formula; symmetry; theory; result
ZnNi5B2; Immm, no. 71; DFT (r2SCAN); "450 nm reflectance 50 %; 550 nm reflectance 52 %; 633 nm reflectance 61 %; 650 nm reflectance 61 %"
NiNbZrSi3; Amm2, no. 38; DFT-PBEsol; wavenumber of the lowest-lying optical phonon at the Brillouin zone centre (negative if imaginary) 127.6 cm-1